First-principles data

| Crystal | Space group | Functional | Result |
|---|---|---|---|
| Bi3InTa4O16 | P2 | G0W0 from r2SCAN (with r2SCAN's spin-orbit coupling added) | theoretical lowest direct G₀W₀ quasiparticle gap including SOC 4.44 eV; smallest vertical gap minus band gap by single-shot GW including spin-orbit effects 0.13 eV |
| ErBa2Cl7 | P21/c, #14 | r2SCAN+rVV10 | ΔEf -2.92 eV per atom |